Simulation summary

compound; symmetry; functional; result
tetragonal PtAg8; I4/mmm; DFT-PBEsol; "unit-cell volume 295.1 Å³; number of formula units Z 2"
tetragonal ScZr2TaO8; I-4; DFT-PBE; unit-cell volume (24 atoms) 272.5 Å³
orthorhombic Ga2BP3; Imm2; DFT (r2SCAN); unit-cell volume (12 atoms) 204.5 Å³
ZrGaAlSi; I-4m2; DFT (r2SCAN); "unit-cell volume (8 atoms) 132.6 Å³; volume per atom 16.57 Å³"
MgZn3S3Se; Amm2; DFT (r2SCAN); "unit-cell volume (16 atoms) 337.9 Å³; volume per atom 21.12 Å³"
tetragonal HfTiCu; P4/nmm; PET-MAD-S 1.6 (machine-learned potential); "unit-cell volume (6 atoms) 100.7 Å³; volume per atom 16.78 Å³"
monoclinic Zr2ZnN; C2/m; DFT (LDA); "unit-cell volume 369.1 Å³; number of atoms in the cell 24; volume per atom 15.38 Å³"
orthorhombic NdCo3Ga2; Cmmm; DFT (r2SCAN); "unit-cell volume 187.0 Å³; number of formula units Z 2; volume per atom 15.58 Å³"